Computed values

Formula  Space group  Theory  Result
Ca3In2Sn4  C2/m  DFT (r2SCAN)  cell volume 524.9 Å³; number of formula units Z 2
Zr2Co3Al  R-3m  DFT-PBEsol  cell volume (hexagonal axes) 250.5 Å³; number of formula units Z 3
PdPtCu6  Fm-3m  EAM (force field)  cell volume 388.4 Å³; number of formula units Z 4; volume per atom 12.14 Å³
RbKS5  Cm  PET-OMat-S (machine-learned potential)  cell volume 476.0 Å³; number of atoms in the cell 14
NaFe2IO6  R3  DFT-PBEsol  cell volume (hexagonal axes, Z = 3) 354.2 Å³; volume per atom 11.81 Å³
Al3GaN4  P3m1  DFT-PBE  cell volume 174.6 Å³; number of formula units Z 2
ordered Mg0.5Cd0.5B2  Pmmm  DFT (r2SCAN)  cell volume 61.97 Å³; number of atoms in the cell 6
HfRuN  P3m1  PW91  cell volume (3 atoms) 40.75 Å³
CdSnGe2O7  C2  DFT-PBEsol  cell volume 284.9 Å³; number of formula units Z 2
HfSiO4  I41/amd  LAK  cell volume 259.6 Å³; number of atoms in the cell 24
SnGeSSe3  Pm  r2SCAN+D3(BJ)  cell volume 142.2 Å³; number of formula units Z 1; volume per atom 23.70 Å³
Sc2Cu4Ni2Ge  C2/m  DFT-PBEsol  cell volume (18 atoms) 246.9 Å³